r2SCAN meta-GGA predicts that Np-237 Mossbauer data on Ba2MnNpS6 [C2/m] has a Np isomer shift relative to NpAl2 of -25 mm/s. r2SCAN meta-GGA gives Np-237 Mossbauer data on NpMn2 [Fd-3m] a Np isomer shift relative to NpAl2 of -23 mm/s and a Np Mössbauer quadrupole coupling constant e²qQ of 0.00 mm/s. r2SCAN+rVV10 predicts that the 237Np Mössbauer spectrum of Na2Sc2NpSe6 [C2/m] has a Np isomer shift relative to NpAl2 of -2 mm/s. r2SCAN meta-GGA gives Np-237 Mossbauer data on K2NaNpO4 [P2/m] a Np isomer shift relative to NpAl2 of -32 mm/s. r2SCAN meta-GGA predicts that Np-237 Mossbauer data on La2NpS5 [Pnma] has a Np isomer shift relative to NpAl2 of -2 mm/s. r2SCAN meta-GGA predicts that Np-237 Mossbauer data on Ra2CrNpO6 [Fm-3m] has a Np isomer shift relative to NpAl2 of -36 mm/s. r2SCAN meta-GGA gives the 237Np Mössbauer spectrum of Ba2YNpO6 [C2/m] a Np isomer shift relative to NpAl2 of -39 mm/s.